Formula  Theory  Barrier height for electrons going from In0.0625Ga0.9375As0.9375P0.0625 to In0.0625Al0.8125Ga0.125As [eV]  Barrier height for holes going from In0.0625Ga0.9375As0.9375P0.0625 to In0.0625Al0.8125Ga0.125As [eV]  Computed band gap Eg of In0.0625Ga0.9375As0.9375P0.0625 [eV]  Computed band gap Eg of In0.0625Al0.8125Ga0.125As [eV]
In0.0625Ga0.9375As0.9375P0.0625/In0.0625Al0.8125Ga0.125As, strained to GaAs (001)  HSE06+SOC  0.249  0.431  1.25  1.93